| Crystal | Symmetry | Functional | Result |
|---|---|---|---|
| hexagonal SrAg₃In₂ | P6₃/mmc | r2SCAN | cell volume V 288.5 Å³; number of atoms in the cell 12 |
| InS | C2/m | PBE+D3(BJ) | unit cell volume (Z = 4) 184.1 Å³ |
| cubic Cr₂AuSe₄ | Fd3̄m | r2SCAN | unit cell volume (56 atoms) 1202 Å³ |
| tetragonal Pt₂Cu₃ | P4₂/m | PET-OMAD-S (machine-learned potential) | unit cell volume 128.7 Å³; number of formula units Z 2 |